LDA gives Mn<sub>3</sub>Pb (space group P4mm) an average DOS within approximately ±0.4 eV of the Fermi level of 1.011 states/eV per atom and a largest local spin magnetic moment μ<sub>spin</sub> of 2.102 μ_B. r2SCAN+U predicts that Ba<sub>4</sub>CoNbO<sub>8</sub> (space group Cmmm) (300 K) has a κ<sub>L</sub> of 4.2 W/(m·K), a lattice thermal conductivity κ<sub>pure</sub> of isotopically pure material of 4.2 W/(m·K), a lattice thermal conductivity at a grain size of 100 nm of 2.8 W/(m·K), a lattice thermal diffusivity of 1.9 mm²/s, an isochoric heat capacity Cv of 2.22 MJ/(m³ K) and a heat-capacity-weighted anharmonic phonon linewidth as a percentage of frequency of 2.8. r²SCAN gives La<sub>6</sub>CO<sub>3</sub>N<sub>2</sub> (space group C2/m) an intraband plasma frequency of 4.09 eV, a Fermi velocity v<sub>F</sub> (rms) of 6.96 ×10⁵ m/s, a ρλ of 20.9 ×10⁻¹⁶ Ω m², a minimum plasma frequency of 4.06 eV, a maximum plasma energy ħω_p of 4.13 eV and a ρλ along the most favorable axis of 20.5 ×10⁻¹⁶ Ω m². r²SCAN predicts that SrRu<sub>2</sub>AsP (space group I4mm) has a spectral reflectance R(λ) at 450 nm of 43 %, a spectral reflectance R(λ) at 550 nm of 40 %, a spectral reflectance R(λ) at 633 nm of 41 % and a spectral reflectance R(λ) at 650 nm of 42 %.